Simulation summary

compound	space group	case	functional	remark	result
Bi3TeS6(10-2) surface	P2_1/m, monoclinic	-	LDA	-	surface formation energy 0.26 J/m²
Sc2Mo2C3	C2/m, monoclinic	-	r2SCAN	-	interband contribution to ε2 at 3 eV 14; interband contribution to ε2 at 5 eV 9.9
ScCuTe2	R3m, rhombohedral	-	MACE-MPA-0 (machine-learned potential)	-	bulk modulus 53 GPa
YAu2Si2	I4/mmm	-	GAM	-	lowest zone-centre optic mode frequency (negative when imaginary) 76.63 1/cm
ScSbTe2I2(10-1) surface	C2/m, monoclinic	-	r2SCAN+D4	-	surface formation energy 0.17 J/m²
SiGe3O8	P-4	+1.2% biaxial strain in the (001) plane	HSE06	-	lowest zone-centre optic mode frequency (negative when imaginary) 36.33 1/cm
Cu2InGaTe2Se2	C2, monoclinic	-	HSE06 + SOC	-	intrinsic carrier density at 600 K 2.4e+15 per cm³; intrinsic carrier density at 900 K 8.6e+16 per cm³
2D heterostructure MoSTe/InSe	-	-	HSE06 with r2SCAN's spin-orbit shift	-	calculated band gap Eg of InSe 2.388 eV; calculated band gap Eg of MoSTe 1.490 eV
Ba3Sc2O5Br2	I4/mmm, tetragonal	-	r2SCAN+rVV10	-	B 59.5 GPa
Rb2Ce2TiSe6	C2/m, monoclinic	-	r2SCAN+rVV10	-	average volume per atom 32.3 Å3/atom
MgCd2Se2S	Cmc21	(310) surface, ending in CdSe over MgCdSeS	r2SCAN+rVV10	-	calculated energy gap at the surface 1.77 eV
CoNi2Pt	I-4m2, tetragonal	-	r2SCAN	-	electronic density of states at the Fermi level N(EF) 1.01 per eV per atom
antiferroelectric sodium cyanide	Pmmn, orthorhombic	-	r2SCAN	-	2p-projected electron count per C site in the occupied bands 2.5; DOS-weighted average of E − E_VBM over occupied C 2p states -1.49 eV; 2p-projected electron count per N site in the occupied bands 3.7; DOS-weighted average of E − E_VBM over occupied N 2p states -2.14 eV
NH4Li2Be2F7	Pnma, orthorhombic	-	r2SCAN	has imaginary modes; without LO-TO splitting	ω_max(Γ) 3464 1/cm
Rb3BaPu2O9	Cm, monoclinic	-	r2SCAN shifted to the HSE06 gap	-	refractive index at 589 nm in a direction 32° from the a axis 2.15; index of refraction at 589 nm for light polarized 32° from the c-axis 2.22; principal refractive index at 589 nm (3° from b) 2.23
SrV4O9	P4/n, tetragonal	V 2p level, reference: vanadium, in space group 229	r2SCAN	-	initial-state term of the binding energy shift ΔEB 1.10 eV
RbYbI3	Pnma	-	r2SCAN+rVV10	without LO-TO splitting	ω_max(Γ) 129 1/cm
NiPdIn4	I4/mcm, tetragonal	-	r2SCAN	-	σ_abs/V for a small spherical nanoparticle in water at λ = 400–700 nm 14 μm²/μm³; σ_abs/V for a small spherical nanoparticle in water at λ = 700–1350 nm 4.5 μm²/μm³
Hf4Ti2In3	C2/m, monoclinic	-	r2SCAN	-	5p-projected electron count per In site in the occupied bands 2.4; occupied In 5p band centre relative to EF -2.63 eV
Co2PdTe6	P-31m, trigonal	-	r2SCAN+rVV10	-	free-carrier plasma frequency 4.40 eV; root-mean-square Fermi velocity 6.27 ×10⁵ m/s; resistivity–mean free path product (ρλ) 17.4 ×10⁻¹⁶ Ω m²; lowest Drude plasma frequency 3.57 eV; largest principal value of ωp 4.76 eV; ρ0λ along the best axis 14.9 ×10⁻¹⁶ Ω m²
ZrSiP2	P1, triclinic	-	optB88-vdW	-	electronic DOS in a window of about ±0.4 eV centered on the Fermi energy 0.090 states/eV per atom
Zr2Pt2InSb	I-42d, tetragonal	electron transport	HSE06 + SOC	-	thermopower S with 1e+18 carriers/cm³ at 300 K -591 μV/K; thermopower S with 1e+19 carriers/cm³ at 300 K -393 μV/K; thermopower S with 1e+20 carriers/cm³ at 300 K -199 μV/K; thermopower S with 1e+21 carriers/cm³ at 300 K -48 μV/K
RbKMg2BiSb	Aem2, orthorhombic	-	PBEsol	-	average volume per atom 33.3 Å3/atom
CaCuN	P42/mmc	interstitial N	HSE06	further charges may be stable	(0/1−) level relative to the valence band maximum 1.23 eV; (0/1−) level's depth below the conduction band minimum 0.15 eV
Rb6BiSb	P-6m2	-	r2SCAN+rVV10 shifted to the HSE06 gap	-	long-wavelength refractive index 2.70; ε_inf 7.27; n(589 nm) 2.34; Δn(λ → ∞) 0.211; birefringence at 589 nm 0.347; absorption threshold for vertical transitions at α = 1 μm⁻¹ 0.66 eV
K2Be2Si3O9	P2_1/c, monoclinic	-	r2SCAN	-	static k value 5.6
lanthanum tantalum oxynitride	Fmmm, orthorhombic	electron transport	r2SCAN + SOC	The undoped crystal's own electrons and holes change the coefficient by 10 μV/K or more up to 10¹⁸ per cm³ at 900 K, and the second set's often at heavier doping and lower temperature too. Those values hang on the gap, and on giving electrons and holes the same relaxation time. r2SCAN usually makes a gap too narrow. HSE06 gives these bands a gap of 1.60 eV	thermopower S with 1e+18 carriers/cm³ at 900 K -566 μV/K; thermopower S with 1e+19 carriers/cm³ at 900 K -476 μV/K; thermopower S with 1e+20 carriers/cm³ at 900 K -282 μV/K; thermopower S with 1e+21 carriers/cm³ at 900 K -111 μV/K
barium indate	Ima2, orthorhombic	electron transport	r2SCAN + SOC	-	thermopower S with 1e+18 carriers/cm³ at 600 K -421 μV/K; thermopower S with 1e+19 carriers/cm³ at 600 K -230 μV/K; thermopower S with 1e+20 carriers/cm³ at 600 K -80 μV/K
Nb2Pd3Se8	Pbam, orthorhombic	Mo(Nb)	r2SCAN with HSE06 band edges	further charges may be stable	zero-phonon line energy E_ZPL for capture of a hole by the defect with charge 0 0.76 eV; reorganization energy for hole capture by the q = 0 defect 0.04 eV; emission peak energy for radiative hole capture in charge state 0 0.72 eV; free-to-bound emission linewidth at 300 K (hole capture in charge state 0) 0.11 eV
C24H22N4O6	P-1, triclinic	-	r2SCAN+rVV10	-	E_hull 239 meV per atom; cohesive energy 5.07 eV atom⁻¹; ρ 1.53 g cm⁻³
Cs4B9S9	P-1, triclinic	-	r2SCAN	-	ε_inf 3.37; ionic permittivity 3.06; RI 1.83; n_max − n_min 0.072; normal-incidence reflectivity from ε∞ 0.087; electronic polarizability αe 57.2 Å³ per formula unit
TiPtZnAl	F-43m, cubic	-	r2SCAN	-	real permittivity ε′ at 633 nm 2.4; ε″(633 nm) 20